DFT results

Compound & Space group & Case & Theory & Remark & Result \\
\hline
Y$_{6}$CrGe$_{2}$S$_{14}$ & P1, No. 1 & - & r2SCAN & - & first-order pressure coefficient of the electronic gap -3.8 meV/GPa; theoretical band gap volume deformation potential 0.23 eV; logarithmic derivative of the magnetic moment with respect to volume 0.05; K 61.7 GPa \\
barium actinium fluoride (BaAcF$_{5}$) & C2/c, No. 15 & - & r²SCAN with spin–orbit coupling & - & valence-band spin splitting 0.00 meV; α (VB spin splitting) 0.00 eV Å; spin-splitting energy ΔE (CB) 0.00 meV; k-linear conduction-band spin-splitting coefficient 0.00 eV Å \\
Ti$_{8}$CN & Fm-3m, No. 225 & - & vdW-DF-cx & - & mean atomic volume 14.5 A^3/atom \\
zirconium zinc arsenide (Zr$_{6}$ZnAs$_{2}$) & P-62m, No. 189 & - & r2SCAN & - & DOS at the Fermi level 0.56 per eV per atom \\
PdCoO$_{2}$(0001)/SnWO$_{4}$(010) stack & - & - & r²SCAN+rVV10 & this method failed a lab check: work of separation & work of separation (WoS) 1.74 J m-2 \\
tantalum silicide (Ta$_{2}$Si) & I4/mcm, No. 140 & substitutional iron impurity at the silicon site, 1/8 substitution & PET-OMat-S (machine-learned potential) & - & ΔE$_{sub}$ 1.06 eV \\
Sb$_{2}$Se$_{3}$ & P2$_{1}$/c, No. 14 & - & r²SCAN+rVV10 & - & average on-site IFC (Sb) 120 N/m; average on-site IFC (Se) 93 N/m \\
lanthanum tantalum oxide (LaTaO$_{4}$) & P2/c, No. 13 & - & HSE06 & - & theoretical band gap 5.55 eV \\
Hf-Zr-Ru compound HfZrRu$_{2}$ & Fm-3m, No. 225 & - & r²SCAN with the coupling to phonons & - & electronic specific heat coefficient γ calculated with r2SCAN 2.17 mJ/(mol K²) \\
Pb$_{4}$Cd$_{2}$Se$_{5}$Te & P-3m1, No. 164 & +1.5% (0001) biaxial strain & PET-MAD-S 1.6 (machine-learned potential) & without LO-TO splitting & highest optical phonon frequency at Γ 150 cm^-1 \\
Ti2V3Fe & R-3m & - & r2SCAN & - & net spin moment 0.00 μB/atom \\
Sc-Mn-Al compound Sc$_{2}$MnAl & P4/mmm, No. 123 & - & r2SCAN & - & magnetisation μ$_{0M}$ 0.45 T; spin polarization at the Fermi level -36 % \\